1. trigonal BaMg₂Sb₂ [P-3m1, trigonal], element: Sb: a learned potential, harmonic, on a structure that the potential relaxed and DFT didn't first phononic band gap edge ratio from a machine-learned interatomic potential (upper/lower, 1 when there is no gap) 1.36, ZPE (MLIP) 26.4 meV atom⁻¹, vibrational entropy at 298 K by a learned potential 191.0 J/(mol K), centroid of the Sb partial VDOS from a machine-learned force field (MLFF) 105 cm-1, one-dimensional root-mean-square displacement of antimony at 298 K (MLIP) 0.096 Å
2. γ''-NbNi₃ [I4/mmm, tetragonal]: PET-OMAD-S (machine-learned potential) lowest q = 0 optical phonon frequency ν_opt (minus sign if imaginary) 182.1 cm-1, mean linear expansion coefficient α at 300 K 10.58 ppm/°C, linear thermal expansion coefficient perpendicular to the c axis at 300 K 7.263 ppm/°C, αc at 300 K 17.20 ppm/°C, Grüneisen coefficient at a temperature of 300 K 2.076, Cp(300 K) 94.52 J/(mol K)
3. Ba2CuO2Cl [R-3m]: PBEsol lowest q = 0 optical phonon frequency ν_opt (minus sign if imaginary) 45.62 cm-1, mean linear expansion coefficient α at 300 K 11.84 ppm/°C, Grüneisen coefficient at a temperature of 300 K 1.114, Cp(300 K) 135.60 J/(mol K), S_298.15 206.10 J/(mol K)
4. wurtzite zinc telluride (ZnTe) [P6₃mc, hexagonal]: PBEsol lowest q = 0 optical phonon frequency ν_opt (minus sign if imaginary) 44.19 cm-1, mean linear expansion coefficient α at 300 K 7.962 ppm/°C, linear thermal expansion coefficient perpendicular to the c axis at 300 K 7.882 ppm/°C, αc at 300 K 8.122 ppm/°C, Grüneisen coefficient at a temperature of 300 K 0.839, Cp(300 K) 48.36 J/(mol K) [experimental value: ZnTe (F-43m): linear thermal expansion coefficient = 8.3 10⁻⁶/K, linear thermal expansion coefficient = 8.2 10⁻⁶/K (300 K); ZnTe (cubic, F-43m): linear thermal expansion coefficient = 8.4 10⁻⁶/K (single crystal), heat capacity = 51 J/(mol K) (300 K); ZnTe (zincblende, F-43m): Grüneisen parameter = 0.07 (low-temperature limit, from thermal expansion)]